[PBEsol+DMFT] HfV2SiC4 (No. 156), P = 8 GPa: electronic specific-heat coefficient γ = 9.864 mJ/(mol K²)
[PBEsol+DMFT] WRh2Cu, slab model of the (100) surface, film thickness ca. 8 Å, Miller indices {110} in the underlying tetragonal lattice, Ag substitution at the outermost Cu positions: electronic specific-heat coefficient γ = 12.268 mJ/(mol K²)
[PBEsol+DMFT] Mg2Co2Sn (No. 127): electronic specific-heat coefficient γ = 21.845 mJ/(mol K²)
[PBEsol+DMFT] BeCu4S5 (No. 160), under biaxial strain of -1% in the (11-20) plane: electronic specific-heat coefficient γ = 14.91 mJ/(mol K²)